Computed values

When C14H14O3S (P-1) is calculated with r2SCAN+rVV10, the electron effective mass me* at 13° to [10−1] is 17 m0 and the me* (17° from [100]) is 38 m0.

When Cs3Sn2I2Cl5 (I4/mmm) is calculated with r2SCAN+rVV10, the conduction-band effective mass parallel to the ab plane is 0.25 m0 and the c-axis electron effective mass is 5.2 m0.

We ran r2SCAN on Am3CmZr4O14 (R-3m) and found that its conduction-band effective mass parallel to the ab plane is 28 m0 and its c-axis electron effective mass is 21 m0.

When Rb2BiNpTe4 (P2/m) is calculated with r2SCAN+rVV10, the me*[010] is 0.17 m0, the me* (7° from [100]) is 0.39 m0 and the me* at 7° from the ab-plane normal is 0.90 m0.

We ran r2SCAN on CaPu₂Se₄ (I-42d, no. 122) and found that its conduction-band effective mass parallel to the ab plane is 19 m0 and its c-axis electron effective mass is 19 m0.

We ran r2SCAN+rVV10 on K₂TlRhCl₈ (P2/m, no. 10) and found that its electron effective mass me* at 10° to [101] is 1.5 m0, its me*[010] is 3.0 m0 and its electron effective mass along [10−1] is 5.3 m0.

When La₂MgTe₄ (I-42d, no. 122) is calculated with r2SCAN+rVV10, the conduction-band effective mass parallel to the ab plane is 0.86 m0 and the c-axis electron effective mass is 0.64 m0.

We ran r2SCAN on Sr₂ZnO₂Cl₂ (I4/mmm, no. 139) and found that its conduction-band effective mass parallel to the ab plane is 0.34 m0 and its c-axis electron effective mass is 0.89 m0.

We ran r2SCAN+rVV10 on K₂Na₂ThSe₄ (C2/m, no. 12) and found that its me*[010] is 0.52 m0 and its electron effective mass along [100] is 1.4 m0.

We ran r2SCAN+rVV10 on C₆H₄N₂O₂S₃ (P2₁/c, no. 14) and found that its electron effective mass me* at 21° to [101] is 5.2 m0, its me*[010] is 6.9 m0 and its electron effective mass me* at 4° to [10−1] is 12 m0.

We ran r2SCAN+rVV10 on Cs₂CaYbBi₂ (P-4m2, no. 115) and found that its conduction-band effective mass parallel to the ab plane is 0.30 m0 and its c-axis electron effective mass is 0.43 m0.

When HfGeBr₆ (C2/m, no. 12) is calculated with r2SCAN+rVV10, the electron effective mass along [10−1] is 0.36 m0, the electron effective mass along [101] is 1.1 m0 and the me*[010] is 17 m0.

We ran r2SCAN on GaPO2S2 (P1) and found that its electron effective mass me* at 17° to [111] is 0.43 m0, its electron effective mass me* at 22° to [10−1] is 2.0 m0 and its electron effective mass at 14° from the b axis is 2.9 m0.

When LaTmO₃ (Pnma, no. 62) is calculated with r2SCAN, the electron effective mass along [100] is 2.2 m0, the me*[010] is 2.3 m0 and the c-axis electron effective mass is 8.9 m0.

We ran r2SCAN on AgCu₂F₆ (P2₁/c, no. 14) and found that its me*[010] is 4.9 m0, its electron effective mass me* at 9° from c is 19 m0 and its electron effective mass m* along a direction tilted 9° from the reciprocal axis a* is 38 m0.

When BaSrS₂ (R3m, no. 160) is calculated with r2SCAN+rVV10, the conduction-band effective mass parallel to the ab plane is 0.59 m0 and the c-axis electron effective mass is 0.63 m0.

We ran r2SCAN+U on CuFeAu₂O₆ (C2/c, no. 15) and found that its electron effective mass me* at 3° from c is 1.9 m0, its me*[010] is 7.7 m0 and its electron effective mass m* along a direction tilted 3° from the reciprocal axis a* is 8.6 m0.

We ran r2SCAN on CaPdIrO₆ (P-31c, no. 163) and found that its conduction-band effective mass parallel to the ab plane is 26 m0.

We ran r2SCAN+rVV10 on RbNdTeSe (R3m, no. 160) and found that its conduction-band effective mass parallel to the ab plane is 0.45 m0 and its c-axis electron effective mass is 0.74 m0.

We ran r2SCAN+rVV10 on K2AgNpCl8 (P2/m) and found that its me*[010] is 0.62 m0 and its electron effective mass m* along a direction tilted 20° from the reciprocal axis a* is 17 m0.

We ran r2SCAN+rVV10 on C14H17NO5 (P21) and found that its me*[010] is 9.0 m0 and its electron effective mass along [100] is 43 m0.

When Mn₂SiO₄ (dimanganese silicate) (Pnma, no. 62) is calculated with r2SCAN+U, the me*[010] is 0.43 m0, the c-axis electron effective mass is 0.44 m0 and the electron effective mass along [100] is 0.46 m0.

When MgV₈(PO₄)₁₂ (P1, no. 1) is calculated with r2SCAN+U, the electron effective mass me* at 16° to [011] is 14 m0, the electron effective mass m* along a direction tilted 29° from the reciprocal axis a* is 28 m0 and the electron effective mass me* at 11° to [1−11] is 47 m0.

We ran r2SCAN+rVV10 on C₂₁H₁₆NOP (P-1, no. 2) and found that its me* (3° from [100]) is 12 m0 and its electron effective mass at 6° from the b axis is 44 m0.

When C₁₀H₁₈N₂O₇ (Pc, no. 7) is calculated with r2SCAN+rVV10, the c-axis electron effective mass is 7.6 m0 and the me*[010] is 22 m0.

When Cs2LiCrI6 (P-3m1) is calculated with r2SCAN+U+rVV10, the conduction-band effective mass parallel to the ab plane is 1.6 m0.

We ran r2SCAN+rVV10 on Sr₃GeO (Imma, no. 74) and found that its electron effective mass along [100] is 0.21 m0, its me*[010] is 0.21 m0 and its c-axis electron effective mass is 0.22 m0.

When FrK₅Cl₆ (C2/m, no. 12) is calculated with r2SCAN+rVV10, the me* at 11° from the ab-plane normal is 0.43 m0 and the electron effective mass perpendicular to that direction is 0.44 m0.

When C₁₅H₁₂S₈ (P2₁/c, no. 14) is calculated with r2SCAN+rVV10, the electron effective mass me* at 14° to [101] is 12 m0 and the me*[010] is 19 m0.

We ran r2SCAN on Dy₃CuGeSe₇ (P6₃, no. 173) and found that its conduction-band effective mass parallel to the ab plane is 0.69 m0 and its c-axis electron effective mass is 0.33 m0.

We ran r2SCAN+rVV10 on Ba₂MgSb₂ (Ibam, no. 72) and found that its c-axis electron effective mass is 0.26 m0, its me*[010] is 0.47 m0 and its electron effective mass along [100] is 1.2 m0.

When SrLaCoFeO6 (Cm) is calculated with r2SCAN+U, the me*[010] is 0.50 m0, the c-axis electron effective mass is 0.58 m0 and the electron effective mass perpendicular to the bc plane is 1.6 m0.